Simulation summary

crystal & symmetry & system & theory & remark & result \\
\hline
Y5IrCu4 & P4/mmm & - & DFT-r2SCAN & - & L* (CIELAB colour) 69; CIELAB a* (+ red, − green) 4; b* value 4; C* value in CIELAB color space 6 \\
amorphous Hf$_{24.2}$Al$_{7.3}$Ti$_{3.1}$O$_{65.5}$ & - & - & r2SCAN+rVV10 & a learned potential made the glass; this method failed its lab check; its conductivities tend to be low & Allen-Feldman thermal conductivity at 600 K 0.994 W/m-K \\
CdZnCs$_{4}$Sb$_{2}$H$_{2}$ & Pm & -1% uniaxial strain along [001] & DFT-HSE06 & - & calculated E$_{g}$ (direct) 1.938 eV \\
Al$_{5}$Zn$_{7}$Sr & Imm2 & - & DFT-r2SCAN & - & mean atoms-in-molecules (AIM) charge on Sr 1.28 e; mean atoms-in-molecules (AIM) charge on Zn -0.50 e; mean atoms-in-molecules (AIM) charge on Al 0.44 e \\
DyFeO$_{3}$ orthoferrite & - & - & DFT (LDA) & 4f moments left out & total magnetic moment per atom 0.20 Bohr magnetons per atom \\
BiAlB$_{2}$O$_{6}$ & R$\bar{3}$ & - & DFT-HSE06 & - & calculated E$_{g}$ (direct) 5.80 eV; calculated E$_{g}$^SOC 4.46 eV \\
Ga$_{3}$P$_{4}$ & Cm & - & r2SCAN+rVV10 & - & energy relative to competing phases 40 meV atom⁻¹ \\
VNiTe$_{4}$ & C2/m & - & r2SCAN+rVV10 & - & absolute value of eQV_zz/h at the vanadium nucleus 5.49 MHz; max. NQR freq. (V) 1.10 MHz \\
amorphous In66Zn16Ga11Sn7 oxide & - & - & r2SCAN+rVV10 & a learned potential made the glass; this method failed its lab check; its conductivities tend to be low & Allen-Feldman thermal conductivity at 100 K 0.452 W/m-K; Allen-Feldman thermal conductivity at 150 K 0.591 W/m-K; Allen-Feldman thermal conductivity at 200 K 0.686 W/m-K; Allen-Feldman thermal conductivity at 250 K 0.751 W/m-K; Allen-Feldman thermal conductivity at 400 K 0.848 W/m-K; Allen-Feldman thermal conductivity at 500 K 0.877 W/m-K \\
MgCr$_{2}$O$_{10}$P$_{2}$ & P1 & - & r2SCAN+U shifted to the HSE06 gap & - & long-wavelength refractive index 2.82; electronic dielectric constant 7.93; index of refraction at 589 nm 1.77; static electronic birefringence 2.171; optical birefringence at 589 nm 0.555; E$_{onset}$ (direct absorption, α = 1/μm) 1.37 eV \\
Al$_{3}$InY$_{3}$ & C2/m & - & DFT-r2SCAN & - & (ρλ)_max (worst transport axis) 36.6 ×10⁻¹⁶ Ω m²; spin polarization P of the electric current 34 % \\
ZnMgLi$_{2}$As$_{2}$ & P$\bar{4}$m2 & - & DFT-r2SCAN & - & electron effective mass 0.50 m₀ \\
Sc2Ir2Ga3Al & Cm & - & DFT-r2SCAN & - & volume-normalized absorption cross section of a small nanosphere in water (400–700 nm) 18 μm²/μm³; volume-normalized absorption cross section of a small nanosphere in water (700–1350 nm) 5.4 μm²/μm³ \\
InAgSiS$_{4}$ & I$\bar{4}$ & at 600 K & DFT-r2SCAN & - & ω at 50% κ$_{ph}$ accumulation 25 1/cm; ω at 90% κ$_{ph}$ accumulation 75 1/cm \\
Sc$_{4}$Sb$_{3}$Te & Cmmm & neutral Va$_{Sb}$ center, site 4e at 0.25 0.25 0, Sb-rich & r2SCAN+rVV10 & - & formation enthalpy 3.61 eV \\
Ba5Ga2Se8 & Cmce & - & r2SCAN+rVV10 shifted to the HSE06 gap & - & E$_{onset}$ (direct absorption, α = 1/μm) 2.97 eV; calculated absorption onset energy minus bandgap 0.12 eV; E$_{onset}$ (direct absorption, α = 10/μm) 3.66 eV; α$_{dir}$(589 nm) 0.00 per μm; ideal solar cell efficiency for a 0.5 μm thick absorber with direct absorption only 4.7 % \\
C10H6Cl2N2S2 & P-1 & - & r2SCAN+rVV10 & - & elastic constant C$_{24}$ 2.5 GPa; elastic constant C$_{25}$ -0.8 GPa; elastic constant C$_{26}$ -1.2 GPa; elastic constant C$_{34}$ -6.8 GPa; elastic constant C$_{35}$ -3.1 GPa; elastic constant C$_{36}$ 0.3 GPa \\
NaLi2PuBr6 & R3 & - & r2SCAN+rVV10 & - & energy above the hull (EAH) 28 meV atom⁻¹; crystal binding energy relative to isolated atoms 3.50 eV atom⁻¹; mass per unit volume 4.58 g cm⁻³; E$_{form}$ (SOC) -1.787 eV atom⁻¹ \\
RuWO5 & Amm2 & neutral Ru vacancy, 28-atom cell & PBEsol+DMFT & - & largest local d moment surviving at long times in the paramagnet 0.563 μ_B; largest instantaneous d-shell magnetic moment 1.670 μ_B \\
BiMn2ScO6 & R3 & - & r2SCAN+U shifted to the HSE06 gap & - & long-wavelength refractive index 2.79; electronic dielectric constant 7.78; index of refraction at 589 nm 3.08; static electronic birefringence 0.043; optical birefringence at 589 nm 1.020; E$_{onset}$ (direct absorption, α = 1/μm) 1.78 eV \\
Ti3V3C & Fd-3m & - & DFT-r2SCAN & - & rigidity modulus 50.8 GPa; E-modulus 138 GPa; Poisson coefficient 0.36; mass per unit volume 5.33 g cm⁻³; bulk modulus (K) 158 GPa; universal anisotropy index A^U 0.17 \\
Zn$_{3}$CdBe$_{3}$S$_{7}$ & R3m & neutral Va$_{S}$ center (site 6 of 7), 42-atom cell & DFT-r2SCAN & - & largest host-atom relaxation distance 0.498 Å \\
ZrHf$_{2}$C$_{2}$N & P3m1 & - & DFT-r2SCAN & - & lattice constant a 3.273 Å; unit cell dimension c 8.015 Å; mass per unit volume 10.86 g cm⁻³; mean nearest-neighbour (NN) spacing 2.292 Å; min. internuclear distance 2.267 Å \\
MgNiB4 & Pbam & - & DFT-r2SCAN & - & mean atoms-in-molecules (AIM) charge on Mg 1.72 e; mean atoms-in-molecules (AIM) charge on Ni 0.25 e; mean atoms-in-molecules (AIM) charge on B -0.49 e \\